DFT results

Crystal, Symmetry, Functional, Result
In2Al3AsSb4, R3m, PET-OMat-S (machine-learned potential), "unit-cell volume (hexagonal axes, 30 atoms) 937.7 Å³"
Al2RuO5, No. 2, r2SCAN, cell volume 328.0 Å³; number of atoms in the cell 32
CrPt2Al, No. 123, r2SCAN, unit cell volume (4 atoms) 58.47 Å³; volume per atom 14.62 Å³
CaLaRu2Sn2, No. 99, optB88-vdW, unit cell volume 147.0 Å³; number of atoms in the cell 6; volume per atom 24.49 Å³